formula  space group  functional  result
monoclinic MgMn$_{2}$AsO$_{4}$  C2/c  r²SCAN+U  energy above hull 378 meV/atom; states at Fermi level 0.017 per eV per atom; unenhanced Sommerfeld coefficient 0.32 mJ/(mol K²); density 4.89 g/cm³
tetragonal EuGdMg$_{2}$  P4/mmm  r2SCAN  energy above hull 8 meV/atom; cohesive energy 2.50 eV/atom; states at Fermi level 0.92 per eV per atom; unenhanced Sommerfeld coefficient 8.72 mJ/(mol K²); density 4.91 g/cm³